Calculated properties

formula, symmetry, functional, Frohlich coupling strength for holes, h⁺ polaron binding energy [meV], polaron effective mass mp* (holes) [m₀], mean LO phonon frequency ωLO [meV]
Cr2 Mo1 Si6, C222, r²SCAN, 0.271, 15, 0.84, 54